Simulation summary

We ran PBEsol+DMFT on cubic HfCoNiGa (110) (F-43m) (4.2 Å thick film) and found that its electronic heat capacity coefficient γ is 8.780 mJ/(mol K²). We ran PBEsol+DMFT on tetragonal Ti2WIn (P4/mmm) (uniaxial [110] strain of +1%) and found that its electronic heat capacity coefficient γ is 6.888 mJ/(mol K²). When tetragonal ZrNb2N (P4/nmm) is calculated with PBEsol+DMFT, the electronic heat capacity coefficient γ is 5.612 mJ/(mol K²). When hexagonal Ba2AuNiSb2 (P-6m2) is calculated with PBEsol+DMFT, the electronic heat capacity coefficient γ is 35.892 mJ/(mol K²).